DFT results

Y2PdZn3Al4 [No. 115]; r²SCAN; real permittivity ε′ at 633 nm: -0.11; Im(ε) at 633 nm: 19